Simulation summary

Q: What does r2SCAN give for ThGeSb (P4/nmm)?
A: The total spin moment per formula unit is 0.00 μB.

Q: What does r2SCAN give for ZnPdSm (P6̄2m, #189) (remark: 4f moments left out)?
A: The total spin moment is 0.00 μB/formula unit.

Q: What does r2SCANh give for FeAsO₄ (I4₁md, #109)?
A: The total magnetic moment per formula unit is 0.00 μB.

Task: estimate the r2SCAN+rVV10 result for ThP₂O₆F₂ (P2₁/c, #14).
Answer: total magnetization per formula unit 0.00 μ_B

Task: estimate the PBE result for Pd₂EuGe₂ (P4/nmm, #129) (remark: another spin order may be lower).
Answer: total spin moment 6.89 μB/formula unit

Q: What does LDA give for Cr₂CO (R3̄m, #166) (remark: not the ground state)?
A: The magnetic moment is 1.41 μB/formula unit.

Task: estimate the r2SCAN+rVV10 result for Ta₃S₂ (Aem2, #39).
Answer: net moment per formula unit 0.00 μB

Task: estimate the r2SCAN result for AgRb₂AsS₄ (Fddd, #70).
Answer: total spin moment 0.00 μB per formula unit

Task: estimate the WC result for CuPdMnGe₂ (I4̄m2, #119) (remark: another spin order may be lower).
Answer: net magnetic moment 3.66 μB per formula unit

Q: What does r2SCAN+rVV10 give for H₄P₃O₂Br₇ (P1, #1)?
A: The magnetic moment is 0.00 μB per formula unit.

Q: What does r2SCAN give for TaLi₈O₆ (P1̄, #2)?
A: The net magnetic moment is 0.00 μB/formula unit.

Q: What does HSE06 give for Ti₃O₃N₂ (Cmcm, #63)?
A: The total spin moment is 0.00 μB/formula unit.

Q: What does r2SCAN give for CsLi4MgH7 (P63mc)?
A: The magnetic moment is 0.00 μB per formula unit.

Task: estimate the r2SCAN result for pyrochlore Ru₂In₂O₇ (remark: the magnetic order is undecided).
Answer: total spin moment 0.00 μB/formula unit

Q: What does PBE give for CoFeMn (I4mm, #107) (remark: doubtful)?
A: The net magnetic moment is 1.37 μB per formula unit.

Q: What does r2SCAN give for AuAl31 (Pm-3m)?
A: The magnetic moment per formula unit is 0.00 μB.

Task: estimate the r2SCAN+rVV10 result for Ag₃Sc₂Sb₃ (Amm2, #38).
Answer: total magnetic moment 0.00 μB/formula unit

Task: estimate the r2SCAN+D4 result for SbNS2F6 (C2/m).
Answer: magnetic moment 0.00 μB/formula unit

Q: What does r2SCAN give for UAlNa₂S₅ (Cmc2₁, #36)?
A: The total magnetic moment is 0.00 μB per formula unit.

Task: estimate the r2SCAN result for Tm₃Sb (P4₂/n, #86) (remark: 4f moments left out; the magnetic order is undecided).
Answer: magnetic moment 0.7 μB/formula unit

Q: What does PBE give for TaCsSe₃ (P6₃mc, #186)?
A: The net moment is 0.00 μB/formula unit.

Task: estimate the r2SCAN+rVV10 result for BaPdIn2 (Cmcm).
Answer: magnetic moment per formula unit 0.00 μB

Task: estimate the HSE06 result for Ti₈ScLa₇Sb₈O₄₈ (P312, #149).
Answer: magnetic moment per formula unit 0.00 μB

Q: What does r2SCAN give for CrInMg₄O₇ (P6₃/mmc, #194) (remark: another spin order may be lower)?
A: The net magnetic moment is 3.00 μB/formula unit.

Q: What does HSE06 give for Fe₃MnY₄O₁₂ (P2₁/c, #14)?
A: The net moment per formula unit is 0.00 μB.

Q: What does HSE06 give for IrSi₃As₃ (Cm, #8)?
A: The net magnetic moment is 0.00 μB per formula unit.

Task: estimate the PBE result for Ti₂NiCuO₆ (R3, #146) (remark: another spin order may be lower).
Answer: magnetic moment 3.0 μB per formula unit

Task: estimate the r2SCAN+rVV10 result for Mo₃GaN₅ (Cm, #8).
Answer: magnetic moment 0.00 μB per formula unit

Q: What does HSE06 give for LaP₃O₉ (C222₁, #20)?
A: The magnetic moment is 0.00 μB per formula unit.

Task: estimate the r2SCAN result for LiFeSi (P21/m).
Answer: total spin moment 0.00 μB/formula unit

Q: What does r2SCAN give for Ag2In2TeS3 (C2)?
A: The total spin moment is 0.00 μB/formula unit.

Task: estimate the r2SCAN result for Li₂SiO₃ (Cmc2₁, #36).
Answer: magnetic moment 0.00 μB per formula unit